DFT results

LaMnGe (P4/nmm, No. 129) was studied in DFT (PBEsol), where its lowest zone-center optical phonon frequency (negative if imaginary) equals 78.39 cm^-1.

Within hybrid DFT (HSE06), PtPdSi (P4/nmm, No. 129) is found to have a lowest zone-center optical phonon frequency (negative if imaginary) of 30.76 cm^-1.

LiScAlBiO6 (R3, No. 146) (ε_[1-100] = -3%, uniaxial) was studied in DFT (r2SCAN), where its lowest zone-center optical phonon frequency (negative if imaginary) equals 172.8 cm^-1, its mean high-frequency relative permittivity equals 4.573 and its orientationally averaged refractive index in the long-wavelength limit equals 2.139.

Sc2In3Ga3N8 (P3m1, No. 156) was studied in Hartree-Fock, where its lowest zone-center optical phonon frequency (negative if imaginary) equals 50.56 cm^-1.

HfPt2Cu (P4/mmm, No. 123) was studied in DFT (r2SCAN), where its lowest zone-center optical phonon frequency (negative if imaginary) equals 93.34 cm^-1, its phonon resistivity ρph perpendicular to c at T = 300 K equals 47.49 μΩ cm, its c-axis ρe-ph at 300 K equals 13.35 μΩ cm, its electron-phonon mass enhancement parameter λ equals 0.392 and its average distance an electron travels between collisions at 300 K equals 5.684 nm.

Sr2Mg3O5 (Immm, No. 71) (ε_[001] = +1.6%, uniaxial) was studied in DFT (r2SCAN), where its lowest zone-center optical phonon frequency (negative if imaginary) equals -87.99 cm^-1, its mean high-frequency relative permittivity equals 3.438 and its orientationally averaged refractive index in the long-wavelength limit equals 1.854.

Within DFT (PBEsol), CaBiO3 (R3, No. 146) is found to have a lowest zone-center optical phonon frequency (negative if imaginary) of 100.1 cm^-1, a mean high-frequency relative permittivity of 5.331, an orientationally averaged refractive index in the long-wavelength limit of 2.309 and a double refraction (ne − no) of -0.018.

Within BEEF-vdW, Ta3As (Pm-3n, No. 223) (in the V3As lattice) is found to have a lowest zone-center optical phonon frequency (negative if imaginary) of 154.4 cm^-1.

Within DFT (r2SCAN), K2NaInBr4 (P2/m, No. 10) is found to have a lowest zone-center optical phonon frequency (negative if imaginary) of 34.23 cm^-1.

AgGa3As2Se2 (P-4m2) (-1.2% biaxial strain in the (110) plane) was studied in PET-MAD-S 1.6+D3(BJ) (machine-learned potential), where its lowest zone-center optical phonon frequency (negative if imaginary) equals 32.86 cm^-1.

RbHS (Cmcm, No. 63) (+1% (001) biaxial strain) was studied in r²SCAN+D3(BJ), where its lowest zone-center optical phonon frequency (negative if imaginary) equals 50.69 cm^-1, its mean high-frequency relative permittivity equals 2.732 and its orientationally averaged refractive index in the long-wavelength limit equals 1.653.

Within PET-OMat-S (machine-learned potential), In7Sn2 (P-31m, No. 162) (-0.8% (11-20) biaxial strain) is found to have a lowest zone-center optical phonon frequency (negative if imaginary) of 17.47 cm^-1.

Within MACE-MPA-0 (machine-learned potential), TiCu2 (P6/mmm) is found to have a lowest zone-center optical phonon frequency (negative if imaginary) of 44.50 cm^-1.

Ir2CuNi (I-4m2, No. 119) was studied in PET-OMat-S (machine-learned potential), where its lowest zone-center optical phonon frequency (negative if imaginary) equals 128.0 cm^-1.

ZrTiNi2Ge4 (P4mm, No. 99) (at a pressure of 10 GPa) was studied in DFT (PBEsol), where its lowest zone-center optical phonon frequency (negative if imaginary) equals 108.7 cm^-1.

ZnMn4S2Te3 (R3m, No. 160) was studied in PET-OMat-S (machine-learned potential), where its lowest zone-center optical phonon frequency (negative if imaginary) equals 23.69 cm^-1.

Zn5SSe4 (I-4m2) was studied in Stillinger-Weber (force field), where its lowest zone-center optical phonon frequency (negative if imaginary) equals 61.13 cm^-1.

PNO (I2_12_12_1, No. 24) (+2% equibiaxial strain in (010), other strain components zero) was studied in PET-MAD-S 1.6 (machine-learned potential), where its lowest zone-center optical phonon frequency (negative if imaginary) equals 207.1 cm^-1.

Ag4TeS7 (P1, No. 1) (+1.2% (001) biaxial strain) was studied in DFT (PBEsol), where its lowest zone-center optical phonon frequency (negative if imaginary) equals 31.08 cm^-1.

Within DFT (PBEsol), BaMgO2 (P4/nmm, No. 129) (at a pressure of 16 GPa) is found to have a lowest zone-center optical phonon frequency (negative if imaginary) of 94.74 cm^-1.

Within DFT (r2SCAN), Mg2CdZn2Te5 (Imm2, No. 44) is found to have a lowest zone-center optical phonon frequency (negative if imaginary) of 32.43 cm^-1, an orientation-averaged phonon thermal conductivity at 300 K of 6.049 W m-1 K-1 and a lattice thermal conductivity (κxx + κyy + κzz)/3 at 300 K with one isotope per element of 6.237 W m-1 K-1.

Within SevenNet-0 (machine-learned potential), Ag2ZnI4 (I-4) is found to have a lowest zone-center optical phonon frequency (negative if imaginary) of 29.50 cm^-1.

thortveitite-type Co2As2O7 was studied in SevenNet-0 (machine-learned potential), where its lowest zone-center optical phonon frequency (negative if imaginary) equals -72.22 cm^-1.

Cs2TeBr4I2 (I4/mmm, No. 139) was studied in DFT (r2SCAN), where its lowest zone-center optical phonon frequency (negative if imaginary) equals 16.08 cm^-1, its mean high-frequency relative permittivity equals 4.082, its orientationally averaged refractive index in the long-wavelength limit equals 2.020 and its double refraction (ne − no) equals 0.176.